Calculated properties

At the DFT-PBE level, rhombohedral GeSe shows a volume of the conventional unit cell (hexagonal axes) of 141.9 Å³ and a number of formula units Z of 3.
According to DFT-r2SCAN, Sc4In2O [I4/mmm] has a volume of the conventional unit cell of 286.4 Å³, a number of formula units Z of 2 and a volume per atom of 20.46 Å³.